Computed values

When Ba2CoNiN2 in Pmmm is calculated with PBEsol, the volume of the unit cell (Z = 1) is 107.6 Å³. We ran PET-OMAD-S (machine-learned potential) on Ta2V in I4/mmm and found that its unit cell volume (Z = 2) is 96.70 Å³.